Calculated properties

rhombohedral Ca2 O6 Sb1 Y1 (R-3) was studied in HSE06, where its volume of the conventional unit cell (hexagonal axes) equals 400.2 Å³ and its number of atoms in the cell equals 30.

orthorhombic Au1 Cu6 Rh1 (Immm) was studied in r2SCAN, where its volume of the conventional unit cell equals 202.6 Å³ and its number of atoms in the cell equals 16.

tetragonal B3 Mn1 W4 (I4/mcm) was studied in r2SCAN, where its volume of the conventional unit cell equals 358.7 Å³ and its number of atoms in the cell equals 32.

Within r2SCAN, UPd2Cd2 (I4/mmm) is found to have a volume of the conventional unit cell of 194.6 Å³, a number of formula units Z of 2 and a volume per atom of 19.46 Å³.

tetragonal ordered Sn0.5Ge0.25Si0.25 (I-42d) was studied in r²SCAN+rVV10, where its volume of the conventional unit cell (16 atoms) equals 442.2 Å³ and its volume per atom equals 27.64 Å³.

tetragonal Mo1 O6 Te1 (P4mm) was studied in SevenNet-l3i5 (machine-learned potential), where its volume of the conventional unit cell equals 114.4 Å³ and its number of formula units Z equals 1.

Within SevenNet-0+D3(BJ) (machine-learned potential), monoclinic As2 O1 Se2 (P2_1) is found to have a volume of the conventional unit cell of 212.1 Å³, a number of atoms in the cell of 10 and a volume per atom of 21.21 Å³.

Within r²SCAN+rVV10, tetragonal Cu1 Ni3 Pt4 (P4/mmm) is found to have a volume of the conventional unit cell of 104.5 Å³ and a number of formula units Z of 1.

triclinic C9H7Sb3 (P-1) was studied in r²SCAN+D3(BJ), where its volume of the conventional unit cell (38 atoms) equals 477.3 Å³ and its volume per atom equals 12.56 Å³.

Within r²SCAN+rVV10, KBiSe2 (R-3m) is found to have a volume of the conventional unit cell (hexagonal axes) of 359.5 Å³ and a number of formula units Z of 3.

rhombohedral C1 Sb1 Sc6 (R-3) was studied in HSE06, where its volume of the conventional unit cell (hexagonal axes, Z = 3) equals 514.1 Å³.

Within SevenNet-0 (machine-learned potential), monoclinic Bi1 F2 O6 S2 Sb1 (Pm) is found to have a volume of the conventional unit cell (Z = 1) of 211.7 Å³ and a volume per atom of 17.64 Å³.